First-principles data

CHGNet 0.3.0 (machine-learned potential) gives TiTaO₄ in #65 a unit cell volume of 137.8 Å³ and a number of formula units Z of 2.
PBEsol+D3 gives Cd₂MgSe₂Te in #44 a unit cell volume (12 atoms) of 342.7 Å³.
SevenNet-0 (machine-learned potential) predicts that Ge₂ZrTiO₆ in #25 has a unit cell volume (10 atoms) of 136.0 Å³.
DFT (PBE) gives ordered Hf₀.₂₅Ti₀.₇₅ in #123 a unit cell volume of 74.76 Å³, a number of atoms in the cell of 4 and a volume per atom of 18.69 Å³.
DFT (PBE) gives Sc₂Co₃Pd₃ in #194 a unit cell volume (16 atoms) of 235.8 Å³.
r2SCAN meta-GGA predicts that Ba₂MgRe₂N₆ in #166 has a unit cell volume (hexagonal axes, 33 atoms) of 579.8 Å³ and a volume per atom of 17.57 Å³.
optB86b-vdW predicts that Ba2YGaTe5 in Cmc21 has a unit cell volume (Z = 4) of 1259 Å³.
DFT (PBEsol) gives AlSe₂ in #1 (remark: doubtful: this method may have relaxed the cell to another structure than the given one) a unit cell volume of 142.5 Å³ and a number of formula units Z of 2.
r2SCAN+D4 predicts that α-Mg₃Sb₂ has a unit cell volume of 129.3 Å³ and a number of atoms in the cell of 5.
HSE06 hybrid DFT predicts that Cd₂MnO₃ in #186 (remark: not the ground state) has a unit cell volume of 184.4 Å³, a number of formula units Z of 2 and a volume per atom of 15.37 Å³.
DFT (PBEsol) gives NiPd2Tl in P4/mmm a unit cell volume of 60.80 Å³ and a number of atoms in the cell of 4.
DFT (PBEsol) predicts that HfZr6RuN8 in P2/m has a unit cell volume of 183.5 Å³ and a number of atoms in the cell of 16.
PET-OMat-S (machine-learned potential) gives ZrNi4Sn in F-43m a unit cell volume of 331.3 Å³ and a number of formula units Z of 4.
rev-vdW-DF2 predicts that Ba₂N in #166 has a unit cell volume (hexagonal axes, Z = 3) of 305.8 Å³.
PBE+D3(BJ) predicts that S₃Cl₂ in #14 has a unit cell volume (Z = 4) of 472.1 Å³.
vdW-DF2 gives Lu₄P₃Bi in #221 a unit cell volume (Z = 1) of 201.8 Å³ and a volume per atom of 25.22 Å³.
DFT-LDA predicts that MgScPt in I4mm has a unit cell volume of 106.4 Å³ and a number of atoms in the cell of 6.
DFT-LDA gives Mg₃BeSe₄ in #215 a unit cell volume of 183.6 Å³, a number of atoms in the cell of 8 and a volume per atom of 22.94 Å³.
MACE-MPA-0 (machine-learned potential) gives SrYMg₄Pd₂ in #38 a unit cell volume (Z = 2) of 378.4 Å³ and a volume per atom of 23.65 Å³.
MACE-MPA-0 (machine-learned potential) gives TaCrN₂ in #25 a unit cell volume (4 atoms) of 38.76 Å³.
r2SCAN meta-GGA predicts that ScNiF₆ in #148 has a unit cell volume (hexagonal axes, Z = 3) of 310.8 Å³ and a volume per atom of 12.95 Å³.
DFT (PBEsol) gives PdAl3 in P63/mmc a unit cell volume of 127.7 Å³ and a number of formula units Z of 2.
r2SCAN+rVV10 gives Rb₁₂Th₆Se₁₉ in #2 a unit cell volume of 1255 Å³ and a number of atoms in the cell of 37.
DFT (PBEsol) gives Cs₂Pd₃Bi₃ in #187 a unit cell volume (16 atoms) of 536.5 Å³.
PET-OMat-S (machine-learned potential) predicts that Ag₂SiS₃ in #36 has a unit cell volume of 523.7 Å³ and a number of formula units Z of 4.
HSE06 hybrid DFT gives Li₅CdO₃ in #10 a unit cell volume of 191.5 Å³ and a number of atoms in the cell of 18.
PET-OMat-S+D3(BJ) (machine-learned potential) predicts that ordered Mg₀.₄Zn₀.₆S in #44 has a unit cell volume of 410.8 Å³ and a number of atoms in the cell of 20.
LAK gives T2-MgAl₂C₂ a unit cell volume (5 atoms) of 56.57 Å³ and a volume per atom of 11.31 Å³.
r2SCAN meta-GGA gives Cu₂AuZn in #129 a unit cell volume (Z = 2) of 108.9 Å³.
GAM predicts that VGa in #63 has a unit cell volume of 113.5 Å³, a number of formula units Z of 4 and a volume per atom of 14.19 Å³.
rev-vdW-DF2 predicts that MoReTe₄ in #187 has a unit cell volume of 152.9 Å³ and a number of formula units Z of 1.
r2SCAN meta-GGA gives CsRbRuCl₄Br₂ in #119 a unit cell volume of 548.7 Å³ and a number of atoms in the cell of 18.